Crystal	Symmetry	Functional	Average energy of a set of vacancies [eV]
LaRh₄Ge₆	#121	DFT (r2SCAN)	0.82
purple plague (AuAl₂)	#225	DFT (r2SCAN)	1.75
Mn₂FeGa₃	#64	DFT (r2SCAN)	1.16
TiMo₂	#164	DFT (r2SCAN)	2.53
ZrSiSb	Pnma	DFT (r2SCAN)	2.29
Fe₅CoAl₆	#10	DFT (r2SCAN)	0.63
orthorhombic Co₂Si	-	DFT (r2SCAN)	1.39
TbMn4Al8	I4/mmm	DFT (r2SCAN)	1.84